Calculated properties

We ran r2SCAN+rVV10 on I6 Li1 Na2 Tl3 (space group C2/m, monoclinic) and found that its energy above the convex hull is 24 meV per atom, its atomisation energy per atom is 2.69 eV/atom, its ρ is 5.47 g/cm³ and its formation energy per atom including spin-orbit coupling is -1.007 eV/atom.